Computed values

Calculations on cubic Pd27 Te5(110) (F-43m, #216) with RPBE yield an E_ads(C) from RPBE of 1.42 eV.
With RPBE, we obtain for tetragonal Ge1 K2 Mg1 Te4(110) (I-42m, #121) (remark: relaxed again to a volume 15% larger than its try's) an E_ads(C) from RPBE of 4.77 eV.
Calculations on orthorhombic Ga1 Sr2(100) (Pnma, #62) with RPBE yield an E_ads(C) from RPBE of 2.38 eV.
Calculations on the (114) surface of TaPt12Sn3 (P4/mmm) with RPBE yield an E_ads(C) from RPBE of 2.51 eV, an E_ads(O) from RPBE of -0.32 eV and a carbon adsorption energy minus oxygen adsorption energy calculated with the RPBE functional of 2.828 eV.